## orthorhombic ZrB$_{2}$ (No. 65)
DFT (PBE) results
unit cell volume (Z = 2): 61.73 Å³
volume per atom: 10.29 Å³

## orthorhombic ZnSiAs$_{2}$ (No. 33)
hybrid DFT (HSE06) results
volume of the conventional unit cell (16 atoms): 347.2 Å³
volume per atom: 21.70 Å³

## monoclinic Hf$_{2}$PtS$_{5}$ (No. 12)
r²SCAN+rVV10 results
unit cell volume: 2730 Å³
number of formula units Z: 16

## monoclinic Ga$_{2}$AlIn$_{2}$P$_{4}$As (No. 8)
DFT (r2SCAN) results
unit cell volume: 456.0 Å³
number of formula units Z: 2

## hexagonal Hg$_{2}$Yb (No. 191)
OFR2 results
cell volume: 70.77 Å³
number of atoms in the cell: 3

## Mg3Hf2Ni2 (Cmmm)
DFT (r2SCAN) results
volume of the conventional unit cell (Z = 2): 262.9 Å³

## tetragonal TaTiC$_{2}$ (No. 123)
DFT (r2SCAN) results
unit cell volume (Z = 1): 42.78 Å³

## monoclinic Sc$_{3}$Ca$_{2}$Se$_{6}$ (No. 12)
hybrid DFT (HSE06) results
unit cell volume (22 atoms): 535.2 Å³

## rhombohedral CaCl$_{2}$ (No. 166)
r²SCAN+D3(BJ) results
cell volume (hexagonal axes, Z = 6): 494.8 Å³
volume per atom: 27.49 Å³

## Y2CuS (Cmcm)
DFT (r2SCAN) results
volume of the conventional unit cell (16 atoms): 344.8 Å³

## orthorhombic TiW$_{3}$Se$_{6}$Te$_{2}$ (No. 25)
PBE+D3(BJ) results
unit cell volume (Z = 1): 255.2 Å³
volume per atom: 21.27 Å³

## Zr4ON3 (R-3m)
DFT (r2SCAN) results
unit cell volume (hexagonal axes, 24 atoms): 289.9 Å³
volume per atom: 12.08 Å³

## monoclinic ZnLiNaSiSe$_{4}$ (No. 7)
DFT (r2SCAN) results
unit cell volume: 397.7 Å³
number of formula units Z: 2

## monoclinic Hg$_{4}$CdS$_{2}$Te$_{3}$ (No. 8)
DFT (r2SCAN) results
volume of the conventional unit cell: 632.0 Å³
number of atoms in the cell: 20

## hafnium tin telluride HfSnTe₄ (P3m1)
rVV10 results
cell volume V (Z = 1): 198.3 Å³

## monoclinic Au$_{4}$ZrHf (No. 12)
DFT (PBEsol) results
cell volume: 218.6 Å³
number of formula units Z: 2

## cubic Ga$_{4}$SbP$_{3}$ (No. 215)
DFT (PBEsol) results
cell volume V: 176.4 Å³
number of formula units Z: 1

## Zr6C5 (C2/m)
r²SCAN+SOC results
cell volume: 315.5 Å³
number of atoms in the cell: 22

## triclinic Fe$_{3}$Li$_{5}$Si$_{2}$O$_{10}$ (No. 1)
r²SCAN+U results
volume of the unit cell: 171.8 Å³
number of formula units Z: 1
volume per atom: 8.590 Å³

## Ni2AgCu3 (P4/mmm)
DFT (r2SCAN) results
cell volume (6 atoms): 72.29 Å³

## tetragonal HfGeTe (No. 129)
vdW-DF-cx results
unit cell volume (6 atoms): 125.3 Å³

## rhombohedral YMg$_{2}$N (No. 166)
optB86b-vdW results
unit cell volume (hexagonal axes, 12 atoms): 225.9 Å³
volume per atom: 18.82 Å³

## cubic ScCaSrGeO$_{6}$ (No. 216)
DFT (PBEsol) results
volume of the unit cell (Z = 4): 477.2 Å³
volume per atom: 11.93 Å³

## tetragonal ZnRuZr$_{2}$ (No. 123)
DFT (r2SCAN) results
cell volume: 71.43 Å³
number of formula units Z: 1

## orthorhombic SnZn$_{5}$Ca$_{6}$ (No. 71)
DFT (r2SCAN) results
volume of the conventional unit cell: 602.2 Å³
number of formula units Z: 2
volume per atom: 25.09 Å³

## HfVMo (Imma)
DFT (r2SCAN) results
unit cell volume: 203.6 Å³
number of atoms in the cell: 12

## Hf15Ti4C16As4 (P-3m1)
r²SCAN+rVV10 results
cell volume V (39 atoms): 512.1 Å³

## α-Na$_{3}$PS$_{4}$
DFT (PBE) results
volume of the unit cell: 350.7 Å³
number of atoms in the cell: 16

## tetragonal ZnHgAs$_{4}$ (No. 76)
r²SCAN+rVV10 results
unit cell volume: 595.7 Å³
number of formula units Z: 4

## L12 Pt$_{3}$Fe
DFT (PBEsol) results
remark: not the ground state
cell volume (4 atoms): 57.61 Å³

## B20 RuGe
SevenNet-0 (machine-learned potential) results
unit-cell volume (8 atoms): 117.5 Å³
volume per atom: 14.69 Å³

## orthorhombic GaAuLa (No. 44)
r²SCAN+SOC results
volume of the conventional unit cell (Z = 4): 277.0 Å³
volume per atom: 23.08 Å³